Computed values

Ga3CuP2Se2(1 1 3) surface (space group Fmm2) was studied in r2SCAN meta-GGA, where its E_surf equals 0.7 J m-2.